Calculated properties

According to DFT (PBEsol), hexagonal Mg3PdAl3Ge2 (space group P-62m) (remark: without LO-TO splitting) has an ω_max(Γ) of 325 cm⁻¹.
At the r2SCAN with spin–orbit coupling level, valence-band holes in orthorhombic CsBF4 (space group Pnma) (remark: The holes are so heavy that they may hop rather than move in bands, which the calculation assumes) shows a thermopower at 600 K for a doping level of 1e+18 cm⁻³ of 892 μV/K, a thermopower at 600 K for a doping level of 1e+19 cm⁻³ of 693 μV/K, a thermopower at 600 K for a doping level of 1e+20 cm⁻³ of 495 μV/K and a thermopower at 600 K for a doping level of 1e+21 cm⁻³ of 296 μV/K.
According to DFT (r2SCAN), uklonskovite (NaMg(SO4)F·2H2O) has a C11 of 78.7 GPa, a C12 of 32.5 GPa, a C13 of 27.7 GPa, a C22 of 111 GPa, a C23 of 31.2 GPa and a C33 of 77.6 GPa.
According to r2SCAN+rVV10, monoclinic (O2)Bi2F7 (space group C2/m) has a Bi 6s projected DOS at the Fermi level (states/eV per Bi atom) of 0.27, a Bi 6p projected DOS at the Fermi level (states/eV per Bi atom) of 0.012, an O 2p projected DOS at the Fermi level (states/eV per O atom) of 1.63 and a F 2p projected DOS at the Fermi level (states/eV per F atom) of 0.18.
At the r2SCAN+U+rVV10 level, MnO2 (space group P63mc) shows an energy above hull (E_hull) of 72 meV per atom and a density of 4.61 g cm⁻³. Experiment gives MnO2 (phase not stated) a density of 5.03 g/cm³ (298 K).
At the DFT (r2SCAN) level, tetragonal Fe4Co (space group I4/m) shows a local magnetic moment on Fe of 2.82 Bohr magnetons and a local magnetic moment on Co of 1.92 Bohr magnetons.
At the r2SCAN with spin–orbit coupling level, monoclinic MgBrCl (space group C2/m) shows a valence-band spin splitting of 0.00 meV, a k-linear spin-splitting coefficient of the valence band of 0.00 eV Å, a spin-splitting energy ΔE (CB) of 0.00 meV and a conduction-band spin-splitting constant α of 0.00 eV Å.
At the DFT (r2SCAN) level, orthorhombic Hf8Co3Pd (space group C222) shows a J_s of 0.043 T and a spin polarization P at the Fermi energy of -7 %.